MoAl$_{2}$ (I4/mmm, tetragonal) / HISS / lowest ω$_{opt}$(Γ) (< 0 if imaginary): 234.2 cm⁻¹
Sr$_{2}$MgRhO$_{6}$ (I4/m, tetragonal), T/K = 300 / r2SCAN / lattice contribution to the thermal conductivity parallel to a: 2.5 W m⁻¹ K⁻¹ / lattice thermal conductivity along the b axis: 2.5 W m⁻¹ K⁻¹ / κ$_{L}$,c: 2.7 W m⁻¹ K⁻¹
LaAgAu$_{4}$ (F$\bar{4}$3m, cubic) / r2SCAN / C11: 145 GPa / C12: 100 GPa / C44: 19.9 GPa
VTc$_{4}$Si$_{3}$ (I4/mcm, tetragonal), spin-orbit: if heavy / r2SCAN with the coupling to phonons / γ (r2SCAN, with SOC correction if any): 41.60 mJ/(mol K²)